First-principles data

Calculations on p-type conduction in Zn2MoO4(TeO3) (P2_1) with r2SCAN+SOC (remark: The holes are so heavy that they may hop rather than move in bands, which the calculation assumes) yield a thermopower at room temperature for a doping level of 1e+18 cm⁻³ of 761 μV/K, a thermopower at room temperature for a doping level of 1e+19 cm⁻³ of 563 μV/K, a thermopower at room temperature for a doping level of 1e+20 cm⁻³ of 366 μV/K and a thermopower at room temperature for a doping level of 1e+21 cm⁻³ of 180 μV/K.
With r2SCAN+SOC, we obtain for conduction electrons in monoclinic GaTe a thermopower at room temperature for a doping level of 1e+18 cm⁻³ of -458 μV/K, a thermopower at room temperature for a doping level of 1e+19 cm⁻³ of -269 μV/K, a thermopower at room temperature for a doping level of 1e+20 cm⁻³ of -123 μV/K and a thermopower at room temperature for a doping level of 1e+21 cm⁻³ of -44 μV/K.
With HSE06+SOC, we obtain for conduction electrons in Y2OS2 (P2_1/c) a thermopower at room temperature for a doping level of 1e+18 cm⁻³ of -688 μV/K, a thermopower at room temperature for a doping level of 1e+19 cm⁻³ of -490 μV/K, a thermopower at room temperature for a doping level of 1e+20 cm⁻³ of -295 μV/K and a thermopower at room temperature for a doping level of 1e+21 cm⁻³ of -121 μV/K.
With r2SCAN+SOC, we obtain for p-type conduction in BaCuSb (P6_3/mmc) (remark: The undoped crystal's own electrons and holes change the coefficient by 10 μV/K or more up to 10²⁰ per cm³ at 300 K, up to 10²⁰ at 600 K and up to 10²⁰ at 900 K, and the second set's often at heavier doping and lower temperature too. Those values, of which some even have their sign reversed, hang on the overlap, and on giving electrons and holes the same relaxation time. r2SCAN can close a real gap. HSE06 gives these bands no gap) a thermopower at room temperature for a doping level of 1e+18 cm⁻³ of -16 μV/K, a thermopower at room temperature for a doping level of 1e+19 cm⁻³ of -12 μV/K, a thermopower at room temperature for a doping level of 1e+20 cm⁻³ of 29 μV/K and a thermopower at room temperature for a doping level of 1e+21 cm⁻³ of 15 μV/K.
Calculations on holes in hexagonal WO3 (P6/mmm) with HSE06+SOC yield a thermopower at room temperature for a doping level of 1e+18 cm⁻³ of 719 μV/K, a thermopower at room temperature for a doping level of 1e+19 cm⁻³ of 520 μV/K, a thermopower at room temperature for a doping level of 1e+20 cm⁻³ of 322 μV/K and a thermopower at room temperature for a doping level of 1e+21 cm⁻³ of 128 μV/K.
Calculations on conduction electrons in Hg3BeSe4 (I-42m) with HSE06+SOC yield a thermopower at room temperature for a doping level of 1e+18 cm⁻³ of -174 μV/K and a thermopower at room temperature for a doping level of 1e+19 cm⁻³ of -54 μV/K.
Calculations on conduction electrons in Sr4PtO6 (R-3c) with HSE06+SOC yield a thermopower at room temperature for a doping level of 1e+18 cm⁻³ of -762 μV/K, a thermopower at room temperature for a doping level of 1e+19 cm⁻³ of -563 μV/K, a thermopower at room temperature for a doping level of 1e+20 cm⁻³ of -365 μV/K and a thermopower at room temperature for a doping level of 1e+21 cm⁻³ of -166 μV/K.
Calculations on p-type conduction in RbNaO (P4/nmm) with HSE06+SOC yield a thermopower at room temperature for a doping level of 1e+18 cm⁻³ of 709 μV/K, a thermopower at room temperature for a doping level of 1e+19 cm⁻³ of 511 μV/K, a thermopower at room temperature for a doping level of 1e+20 cm⁻³ of 321 μV/K and a thermopower at room temperature for a doping level of 1e+21 cm⁻³ of 163 μV/K.
Calculations on p-type conduction in Cs3AuGe4 (Pmmn) with HSE06+SOC yield a thermopower at room temperature for a doping level of 1e+18 cm⁻³ of 603 μV/K, a thermopower at room temperature for a doping level of 1e+19 cm⁻³ of 406 μV/K, a thermopower at room temperature for a doping level of 1e+20 cm⁻³ of 213 μV/K and a thermopower at room temperature for a doping level of 1e+21 cm⁻³ of 65 μV/K.
Calculations on conduction electrons in CdGeAsP (Cc) with r2SCAN+SOC (remark: The undoped crystal's own electrons and holes change the coefficient by 10 μV/K or more up to 10¹⁸ per cm³ at 900 K, and the second set's often at heavier doping and lower temperature too. Those values hang on the gap, and on giving electrons and holes the same relaxation time. r2SCAN usually makes a gap too narrow. HSE06 gives these bands a gap of 1.06 eV) yield a thermopower at room temperature for a doping level of 1e+18 cm⁻³ of -154 μV/K and a thermopower at room temperature for a doping level of 1e+19 cm⁻³ of -48 μV/K.
With r2SCAN+SOC, we obtain for conduction electrons in MgHg2CdS4 (I-42m) a thermopower at room temperature for a doping level of 1e+18 cm⁻³ of -252 μV/K, a thermopower at room temperature for a doping level of 1e+19 cm⁻³ of -94 μV/K and a thermopower at room temperature for a doping level of 1e+20 cm⁻³ of -26 μV/K.
Calculations on p-type conduction in Na2BeF4 (P2_1/c) with r2SCAN+SOC (remark: The holes are so heavy that they may hop rather than move in bands, which the calculation assumes) yield a thermopower at room temperature for a doping level of 1e+18 cm⁻³ of 859 μV/K, a thermopower at room temperature for a doping level of 1e+19 cm⁻³ of 661 μV/K, a thermopower at room temperature for a doping level of 1e+20 cm⁻³ of 463 μV/K and a thermopower at room temperature for a doping level of 1e+21 cm⁻³ of 266 μV/K.
With HSE06+SOC, we obtain for p-type conduction in AlSiP3 (Pnma) a thermopower at room temperature for a doping level of 1e+18 cm⁻³ of 501 μV/K, a thermopower at room temperature for a doping level of 1e+19 cm⁻³ of 306 μV/K, a thermopower at room temperature for a doping level of 1e+20 cm⁻³ of 132 μV/K and a thermopower at room temperature for a doping level of 1e+21 cm⁻³ of 17 μV/K.
With r2SCAN+SOC, we obtain for conduction electrons in SrY2O4 (Fd-3m) a thermopower at room temperature for a doping level of 1e+18 cm⁻³ of -396 μV/K, a thermopower at room temperature for a doping level of 1e+19 cm⁻³ of -206 μV/K, a thermopower at room temperature for a doping level of 1e+20 cm⁻³ of -65 μV/K and a thermopower at room temperature for a doping level of 1e+21 cm⁻³ of -35 μV/K.
With r2SCAN+SOC, we obtain for conduction electrons in Dion–Jacobson RbNdTa2O7 (P4/mmm) a thermopower at room temperature for a doping level of 1e+18 cm⁻³ of -473 μV/K, a thermopower at room temperature for a doping level of 1e+19 cm⁻³ of -274 μV/K, a thermopower at room temperature for a doping level of 1e+20 cm⁻³ of -89 μV/K and a thermopower at room temperature for a doping level of 1e+21 cm⁻³ of -21 μV/K.
Calculations on p-type conduction in Pb2Bi2Se5 (P-3m1) with r2SCAN+SOC (remark: The undoped crystal's own electrons and holes change the coefficient by 10 μV/K or more up to 10¹⁸ per cm³ at 300 K, up to 10¹⁹ at 600 K and up to 10²⁰ at 900 K, and the second set's often at heavier doping and lower temperature too. Those values hang on the gap, and on giving electrons and holes the same relaxation time. r2SCAN usually makes a gap too narrow. HSE06 gives these bands a gap of 0.30 eV) yield a thermopower at room temperature for a doping level of 1e+18 cm⁻³ of 362 μV/K, a thermopower at room temperature for a doping level of 1e+19 cm⁻³ of 232 μV/K, a thermopower at room temperature for a doping level of 1e+20 cm⁻³ of 168 μV/K and a thermopower at room temperature for a doping level of 1e+21 cm⁻³ of 59 μV/K.
Calculations on electrons in HgZnS2 (Pmn21) with r2SCAN+SOC yield a thermopower at room temperature for a doping level of 1e+18 cm⁻³ of -226 μV/K, a thermopower at room temperature for a doping level of 1e+19 cm⁻³ of -79 μV/K and a thermopower at room temperature for a doping level of 1e+20 cm⁻³ of -24 μV/K.
With r2SCAN+SOC, we obtain for conduction electrons in PbZr3O8 (I-42m) a thermopower at room temperature for a doping level of 1e+18 cm⁻³ of -486 μV/K, a thermopower at room temperature for a doping level of 1e+19 cm⁻³ of -291 μV/K, a thermopower at room temperature for a doping level of 1e+20 cm⁻³ of -121 μV/K and a thermopower at room temperature for a doping level of 1e+21 cm⁻³ of -36 μV/K.
Calculations on p-type conduction in Hf2TiNi4Sb4 (I-42m) with HSE06+SOC yield a thermopower at room temperature for a doping level of 1e+18 cm⁻³ of 532 μV/K, a thermopower at room temperature for a doping level of 1e+19 cm⁻³ of 334 μV/K, a thermopower at room temperature for a doping level of 1e+20 cm⁻³ of 141 μV/K and a thermopower at room temperature for a doping level of 1e+21 cm⁻³ of 63 μV/K.
Calculations on holes in LaY7O12 (I212121) with HSE06+SOC yield a thermopower at room temperature for a doping level of 1e+18 cm⁻³ of 672 μV/K, a thermopower at room temperature for a doping level of 1e+19 cm⁻³ of 474 μV/K, a thermopower at room temperature for a doping level of 1e+20 cm⁻³ of 276 μV/K and a thermopower at room temperature for a doping level of 1e+21 cm⁻³ of 80 μV/K.
With HSE06+SOC, we obtain for conduction electrons in MgPSeS2 (C2/m) a thermopower at room temperature for a doping level of 1e+18 cm⁻³ of -538 μV/K, a thermopower at room temperature for a doping level of 1e+19 cm⁻³ of -342 μV/K, a thermopower at room temperature for a doping level of 1e+20 cm⁻³ of -162 μV/K and a thermopower at room temperature for a doping level of 1e+21 cm⁻³ of -44 μV/K.
Calculations on holes in Mg3Al2N4 (C2/c) with HSE06+SOC yield a thermopower at room temperature for a doping level of 1e+18 cm⁻³ of 658 μV/K, a thermopower at room temperature for a doping level of 1e+19 cm⁻³ of 460 μV/K, a thermopower at room temperature for a doping level of 1e+20 cm⁻³ of 263 μV/K and a thermopower at room temperature for a doping level of 1e+21 cm⁻³ of 91 μV/K.
With r2SCAN+SOC, we obtain for conduction electrons in YMgScS4 (Imma) a thermopower at room temperature for a doping level of 1e+18 cm⁻³ of -420 μV/K, a thermopower at room temperature for a doping level of 1e+19 cm⁻³ of -229 μV/K, a thermopower at room temperature for a doping level of 1e+20 cm⁻³ of -84 μV/K and a thermopower at room temperature for a doping level of 1e+21 cm⁻³ of -49 μV/K.
Calculations on holes in LiSrTa2O6(OH) (Ama2) with r2SCAN+SOC yield a thermopower at room temperature for a doping level of 1e+18 cm⁻³ of 665 μV/K, a thermopower at room temperature for a doping level of 1e+19 cm⁻³ of 467 μV/K, a thermopower at room temperature for a doping level of 1e+20 cm⁻³ of 275 μV/K and a thermopower at room temperature for a doping level of 1e+21 cm⁻³ of 117 μV/K.